{"formula": "ScNiAl2", "sg": "Cmcm", "xc": "LDA", "cell volume [Å³]": 241.2, "number of formula units Z": 4, "volume per atom [Å³]": 15.08}
{"formula": "CaAu2P", "sg": "Cm", "xc": "r2SCAN", "cell volume (8 atoms) [Å³]": 173.9}
{"formula": "BaGa4Al3", "sg": "P4/mmm", "xc": "AM05", "cell volume [Å³]": 168.9, "number of atoms in the cell": 8, "volume per atom [Å³]": 21.11}
{"formula": "Os", "sg": "P63/mmc", "xc": "PET-OMAD-S (machine-learned potential)", "cell volume [Å³]": 27.75, "number of atoms in the cell": 2}
{"formula": "Y7Ga16Pb", "sg": "P6/mmm", "xc": "r2SCAN", "cell volume (24 atoms) [Å³]": 509.8}
{"formula": "Ta2InC", "sg": "R-3m", "xc": "r2SCAN", "cell volume (hexagonal axes, 24 atoms) [Å³]": 384.2, "volume per atom [Å³]": 16.01}
{"formula": "V9Hg2B16", "sg": "Immm", "xc": "r2SCAN", "cell volume (Z = 2) [Å³]": 484.9, "volume per atom [Å³]": 8.980}
{"formula": "B2Al3N4P", "sg": "I-4m2", "xc": "PET-OMAD-S (machine-learned potential)", "cell volume [Å³]": 196.1, "number of atoms in the cell": 20, "volume per atom [Å³]": 9.806}
{"formula": "Ge4Si3C", "sg": "P3m1", "xc": "GFN1-xTB (tight binding)", "cell volume (8 atoms) [Å³]": 166.3}
{"formula": "Cr3N2", "sg": "R-3m", "xc": "HSE06", "cell volume (hexagonal axes) [Å³]": 127.5, "number of formula units Z": 3}
{"formula": "Mg2MnFe3", "sg": "R-3m", "xc": "r2SCAN", "cell volume (hexagonal axes, 18 atoms) [Å³]": 267.3}
{"formula": "In4P2NSb", "sg": "Pmm2", "xc": "r2SCAN", "cell volume (Z = 1) [Å³]": 197.3}